First-principles data

formula, symmetry, theory, remark, result
TlV2(P2O7)2, P-1, r²SCAN+U shifted to the HSE06 gap, -, calculated onset above band gap 0.15 eV; onset of direct absorption at 10 per μm 1.92 eV; direct absorption at 589 nm 6.3 per μm; efficiency of an ideal solar cell 0.5 μm thick by direct absorption 21.7 %
barium strontium osmium oxide (Ba3SrOs2O9), P-3m1, r²SCAN shifted to the HSE06 gap, -, calculated onset above band gap 0.32 eV; onset of direct absorption at 10 per μm 2.87 eV; direct absorption at 589 nm 0.00 per μm; efficiency of an ideal solar cell 0.5 μm thick by direct absorption 7.3 %
europium dysprosium niobium oxide (Eu2DyNbO6), I4/m, r²SCAN shifted to the HSE06 gap, 4f levels left out, calculated onset above band gap 0.00 eV; onset of direct absorption at 10 per μm 1.96 eV; direct absorption at 589 nm 14 per μm; efficiency of an ideal solar cell 0.5 μm thick by direct absorption 26.2 %
RbPbBr2Cl, I4/mcm, r²SCAN shifted to the HSE06 gap+SOC, -, calculated onset above band gap 0.10 eV; onset of direct absorption at 10 per μm 2.92 eV; direct absorption at 589 nm 2.1 per μm; efficiency of an ideal solar cell 0.5 μm thick by direct absorption 24.7 %
Cu2ICl3, Pm, r²SCAN+rVV10 shifted to the HSE06 gap, -, calculated onset above band gap 0.05 eV; onset of direct absorption at 10 per μm 1.84 eV; efficiency of an ideal solar cell 0.5 μm thick by direct absorption 30.6 %
palladium tin sulfide (PdSnS4), C2/m, r²SCAN+rVV10 shifted to the HSE06 gap, -, calculated onset above band gap 0.55 eV; onset of direct absorption at 10 per μm 1.73 eV; direct absorption at 589 nm 33 per μm; efficiency of an ideal solar cell 0.5 μm thick by direct absorption 17.4 %
SbICl6, P-1, r²SCAN+rVV10 shifted to the HSE06 gap, -, calculated onset above band gap 0.02 eV; onset of direct absorption at 10 per μm 2.62 eV; direct absorption at 589 nm 0.00 per μm; efficiency of an ideal solar cell 0.5 μm thick by direct absorption 15.9 %
OsO(PO4), C2/c, r²SCAN shifted to the HSE06 gap, -, calculated onset above band gap 0.08 eV; onset of direct absorption at 10 per μm 2.08 eV; efficiency of an ideal solar cell 0.5 μm thick by direct absorption 22.0 %
copper indium vanadium sulfide (CuInV4S8), I-4m2, r²SCAN shifted to the HSE06 gap, -, calculated onset above band gap 0.03 eV; onset of direct absorption at 10 per μm 1.71 eV; direct absorption at 589 nm 21 per μm; efficiency of an ideal solar cell 0.5 μm thick by direct absorption 29.4 %
Li4FeGeO6, C2, r²SCAN+U shifted to the HSE06 gap, -, calculated onset above band gap 0.20 eV; onset of direct absorption at 10 per μm 1.92 eV; direct absorption at 589 nm 2.6 per μm; efficiency of an ideal solar cell 0.5 μm thick by direct absorption 13.4 %
NaEuAsS4, Ama2, r²SCAN shifted to the HSE06 gap, -, calculated onset above band gap 0.10 eV; onset of direct absorption at 10 per μm 1.60 eV; direct absorption at 589 nm 24 per μm; efficiency of an ideal solar cell 0.5 μm thick by direct absorption 24.2 %
Ag2CdSnTe3S, Cm, r²SCAN+rVV10 shifted to the HSE06 gap, -, calculated onset above band gap 0.05 eV; onset of direct absorption at 10 per μm 1.59 eV; direct absorption at 589 nm 18 per μm; efficiency of an ideal solar cell 0.5 μm thick by direct absorption 20.5 %
K2BiHgO4, C2, r²SCAN shifted to the HSE06 gap, -, calculated onset above band gap 0.21 eV; onset of direct absorption at 10 per μm 2.05 eV; direct absorption at 589 nm 20 per μm; efficiency of an ideal solar cell 0.5 μm thick by direct absorption 18.5 %
strontium copper scandium selenide (SrCuScSe3), Pnma, r²SCAN shifted to the HSE06 gap, -, calculated onset above band gap 0.65 eV; onset of direct absorption at 10 per μm 2.80 eV; direct absorption at 589 nm 0.94 per μm; efficiency of an ideal solar cell 0.5 μm thick by direct absorption 15.5 %
barium calcium mercury phosphide (BaCaHgP2), Cmc21, r²SCAN+rVV10 shifted to the HSE06 gap, -, calculated onset above band gap 0.25 eV; onset of direct absorption at 10 per μm 2.19 eV; direct absorption at 589 nm 9.3 per μm; efficiency of an ideal solar cell 0.5 μm thick by direct absorption 26.3 %
lithium osmium oxide (Li8OsO6), P-1, r²SCAN shifted to the HSE06 gap, -, calculated onset above band gap 0.08 eV; onset of direct absorption at 10 per μm 3.21 eV; efficiency of an ideal solar cell 0.5 μm thick by direct absorption 14.6 %
Sr3LaMn2W2O12, P1, r²SCAN+U shifted to the HSE06 gap, -, calculated onset above band gap 0.15 eV; onset of direct absorption at 10 per μm 3.87 eV; direct absorption at 589 nm 1.9 per μm; efficiency of an ideal solar cell 0.5 μm thick by direct absorption 24.9 %
rubidium mercury telluride (Rb2HgTe2), Ibam, r²SCAN+rVV10 shifted to the HSE06 gap, -, calculated onset above band gap 0.28 eV; onset of direct absorption at 10 per μm 2.71 eV; direct absorption at 589 nm 0.00 per μm; efficiency of an ideal solar cell 0.5 μm thick by direct absorption 13.6 %
cesium iridium telluride (CsIrTe2), R3m, r²SCAN+rVV10 shifted to the HSE06 gap, -, calculated onset above band gap 0.18 eV; onset of direct absorption at 10 per μm 2.06 eV; direct absorption at 589 nm 16 per μm; efficiency of an ideal solar cell 0.5 μm thick by direct absorption 23.3 %
thallium silver rhodium bromide (TlAg2RhBr6), R-3, r²SCAN+rVV10 shifted to the HSE06 gap, -, calculated onset above band gap 0.33 eV; onset of direct absorption at 10 per μm 2.80 eV; direct absorption at 589 nm 0.00 per μm; efficiency of an ideal solar cell 0.5 μm thick by direct absorption 10.3 %
Zn2P3Cl, C2/c, r²SCAN shifted to the HSE06 gap, -, calculated onset above band gap 0.55 eV; onset of direct absorption at 10 per μm 3.45 eV; direct absorption at 589 nm 0.00 per μm; efficiency of an ideal solar cell 0.5 μm thick by direct absorption 4.4 %
lanthanum scandium titanium sulfide (La2ScTiS6), P21/c, r²SCAN shifted to the HSE06 gap, -, calculated onset above band gap 0.05 eV; onset of direct absorption at 10 per μm 2.03 eV; direct absorption at 589 nm 13 per μm; efficiency of an ideal solar cell 0.5 μm thick by direct absorption 22.6 %
AuSbS3, P21/c, r²SCAN+rVV10 shifted to the HSE06 gap, -, calculated onset above band gap 0.36 eV; onset of direct absorption at 10 per μm 2.12 eV; direct absorption at 589 nm 9.3 per μm; efficiency of an ideal solar cell 0.5 μm thick by direct absorption 21.9 %
lithium actinium plutonium oxide (LiAcPuO6), P312, r²SCAN shifted to the HSE06 gap, -, calculated onset above band gap 0.06 eV; onset of direct absorption at 10 per μm 3.33 eV; direct absorption at 589 nm 0.00 per μm; efficiency of an ideal solar cell 0.5 μm thick by direct absorption 17.7 %
Fe5(TeO3)6Cl2, P1, r²SCAN+U+rVV10 shifted to the HSE06 gap, -, calculated onset above band gap 0.08 eV; onset of direct absorption at 10 per μm 3.22 eV; direct absorption at 589 nm 0.35 per μm; efficiency of an ideal solar cell 0.5 μm thick by direct absorption 19.4 %
MgAsS2Br, C2/m, r²SCAN+rVV10 shifted to the HSE06 gap, -, calculated onset above band gap 0.03 eV; onset of direct absorption at 10 per μm 2.98 eV; direct absorption at 589 nm 0.00 per μm; efficiency of an ideal solar cell 0.5 μm thick by direct absorption 18.3 %
KPdCmO3, C2/m, r²SCAN shifted to the HSE06 gap, -, calculated onset above band gap 0.31 eV; onset of direct absorption at 10 per μm 3.41 eV; direct absorption at 589 nm 0.00 per μm; efficiency of an ideal solar cell 0.5 μm thick by direct absorption 9.3 %
gallium telluride (GaTe), R-3m, r²SCAN+rVV10 shifted to the HSE06 gap, -, calculated onset above band gap 0.96 eV; onset of direct absorption at 10 per μm 2.60 eV; direct absorption at 589 nm 1.4 per μm; efficiency of an ideal solar cell 0.5 μm thick by direct absorption 11.6 %
sodium lutetium telluride (NaLuTe2), R-3m, r²SCAN+rVV10 shifted to the HSE06 gap, -, calculated onset above band gap 1.34 eV; onset of direct absorption at 10 per μm 3.30 eV; direct absorption at 589 nm 0.00 per μm; efficiency of an ideal solar cell 0.5 μm thick by direct absorption 1.4 %
BaSrMgSb2, Cmc21, r²SCAN+rVV10 shifted to the HSE06 gap, -, calculated onset above band gap 0.57 eV; onset of direct absorption at 10 per μm 2.21 eV; direct absorption at 589 nm 5.5 per μm; efficiency of an ideal solar cell 0.5 μm thick by direct absorption 18.9 %
titanium platinum arsenide (Ti3Pt4As4), I-42m, r²SCAN shifted to the HSE06 gap, -, calculated onset above band gap 0.43 eV; onset of direct absorption at 10 per μm 2.04 eV; direct absorption at 589 nm 13 per μm; efficiency of an ideal solar cell 0.5 μm thick by direct absorption 19.3 %
BaSn2S3, Pm, r²SCAN+rVV10 shifted to the HSE06 gap, -, calculated onset above band gap 0.14 eV; onset of direct absorption at 10 per μm 2.12 eV; direct absorption at 589 nm 9.5 per μm; efficiency of an ideal solar cell 0.5 μm thick by direct absorption 28.6 %